Calculated properties

1. ZrV2Pd9 [R-3m]: DFT (r2SCAN) electronic density of states at the Fermi level N(E_F) 0.56 per eV per atom
2. InB3N2P2 [Pmm2], +3% biaxial strain in the (010) plane, other dimensions held: mBJ median energy of optical transitions 2.694 eV
3. BaIr2 [P6/mmm]: DFT (r2SCAN) Ba 5d projected DOS at the Fermi level (states/eV per Ba atom) 0.18, Ir 5d projected DOS at the Fermi level (states/eV per Ir atom) 1.33
4. Tl2PbZrSe4 [C2/c], free carriers (electrons): HSE06+SOC peak relaxation-time-normalized power factor at 300 K 3.3 ×10¹⁰ W/(m K² s), peak relaxation-time-normalized power factor at 600 K 8.6 ×10¹⁰ W/(m K² s), peak relaxation-time-normalized power factor at 900 K 14 ×10¹⁰ W/(m K² s)
5. ullmannite-type PdSbS: DFT (r2SCAN) volume-normalized absorption cross section of a small nanosphere in water (400–700 nm) 14 μm²/μm³, volume-normalized absorption cross section of a small nanosphere in water (700–1350 nm) 6.3 μm²/μm³
6. hcp Zn [P63/mmc]: DFT (r2SCAN) bulk modulus 80 GPa [experiment: bulk modulus = 72 GPa (293 K)]
7. RaGa2As2O7 [R32]: r²SCAN shifted to the HSE06 gap n_∞ 1.74, ε_inf 3.02, index of refraction at 589 nm 1.77, optical anisotropy Δn in the long-wavelength limit 0.051, Δn(589 nm) 0.057, V_d 37
8. Mn3CrS6 [R-3]: hybrid DFT (HSE06) theoretical energy gap for one spin direction 2.60 eV